First-principles data

- hexagonal SrCu2Al9 in P6/mmm: GGA-PBEsol conventional cell volume 216.5 Å³, number of atoms in the cell 12
- monoclinic Cd7In2Te10 in C2: r²SCAN+rVV10 conventional cell volume (76 atoms) 2647 Å³
- RhCu7 in Fm-3m: HSE conventional cell volume (32 atoms) 391.7 Å³, volume per atom 12.24 Å³
- orthorhombic Ba3Ge4 in Immm: r²SCAN conventional cell volume 429.9 Å³, number of formula units Z 2, volume per atom 30.71 Å³
- orthorhombic Sc2Co3Si4 in Cmce: r²SCAN conventional cell volume (Z = 4) 474.5 Å³
- tetragonal RuTiTaO6 in P42nm: GGA-PBEsol conventional cell volume 195.4 Å³, number of atoms in the cell 18
- cubic NaAsF6 in Fm-3m: r²SCAN conventional cell volume 513.9 Å³, number of atoms in the cell 32
- monoclinic Be2Sn2P3As in C2: HSE conventional cell volume 324.3 Å³, number of formula units Z 2
- tetragonal K2CaH4 in I4/mmm: SevenNet-0 (machine-learned potential) conventional cell volume 276.9 Å³, number of formula units Z 2
- PbCu2O2 in C2/c: r²SCAN0 conventional cell volume 301.8 Å³, number of atoms in the cell 20
- Hf4As8O27 in P1: r²SCAN conventional cell volume (39 atoms) 700.8 Å³
- monoclinic ordered LaAl0.5Ga0.5 in C2: r²SCAN conventional cell volume 230.6 Å³, number of atoms in the cell 8, volume per atom 28.82 Å³
- tetragonal Hf4GaSi in I422: WC conventional cell volume (Z = 2) 226.3 Å³
- RbK3ZnP2 in R3m: PET-MAD-S 1.6 (machine-learned potential) conventional cell volume (hexagonal axes, 21 atoms) 738.8 Å³
- tetragonal Li2MgSiSe4 in I-42m: r²SCAN+rVV10 conventional cell volume (16 atoms) 369.1 Å³
- B19 TiPt: WC conventional cell volume (4 atoms) 60.91 Å³
- trigonal ordered Hg0.5Zn0.5S in P3m1: GGA-PBE conventional cell volume 93.68 Å³, number of atoms in the cell 4
- trigonal HfZr2C3 in P3m1: MACE-MPA-0 (machine-learned potential) conventional cell volume (6 atoms) 97.14 Å³, volume per atom 16.19 Å³
- orthorhombic Zn3HgS4 in Cmmm: r²SCAN conventional cell volume 282.5 Å³, number of formula units Z 2, volume per atom 17.66 Å³
- cubic Zr3WN6 in Ia-3: r²SCAN+rVV10 conventional cell volume 992.8 Å³, number of atoms in the cell 80, volume per atom 12.41 Å³
- SrSm2S2F4 in I4/mmm: r²SCAN+rVV10 conventional cell volume 298.6 Å³, number of formula units Z 2
- monoclinic P in P2/m: optB88-vdW conventional cell volume 82.90 Å³, number of atoms in the cell 4
- Li2Ga3 in R-3m: r²SCAN conventional cell volume (hexagonal axes, Z = 3) 240.6 Å³
- Zr3Ir2RhAl3 in P-62m: HSE conventional cell volume (Z = 1) 153.9 Å³, volume per atom 17.10 Å³